HSE run on monoclinic BaCI [#14] finished: calculated minimum direct energy gap = 3.60 eV
r²SCAN run on Ac3RuIr2Sn3 [P-62m] finished: density = 11.40 g/cc, signed distance to the hull of all other phases (positive above) = 21 meV atom⁻¹, cohesive energy = 5.21 eV/atom, electronic density of states at the Fermi level N(EF) = 0.63 per eV per atom
GGA-PBE run on B2 CoGa [Pm-3m] finished: K0 = 177 GPa
r²SCAN run on monoclinic YNi2B2 [#15] finished: K0 = 173 GPa
r²SCAN run on TaP [P63/mmc] finished: (ρλ)_c = 19.39 10⁻¹⁶ Ω m²
r²SCAN run on orthorhombic K2ZnO2 [#72] finished: density = 3.49 g/cc, signed distance to the hull of all other phases (positive above) = -18 meV atom⁻¹, cohesive energy = 3.25 eV/atom; vs measured: density = 3.36 g/cm³ (single crystal, directly measured, not X-ray)
anisotropic Eliashberg theory in PBEsol run on rhombohedral LuScS2 [#166] finished: superconducting critical temperature Tc (anisotropic Migdal–Eliashberg) = 5.4 K
r²SCAN run on YNi2Ge [P63/mmc] finished: net magnetic moment μ = 0.0 μB per atom